Simulation summary

Ca6SbP5 (P31m)
functional: HSE06
unit cell volume (Z = 1): 307.2 Å³

CrSi2 (P6422)
functional: PBEsol
conventional cell volume (9 atoms): 104.3 Å³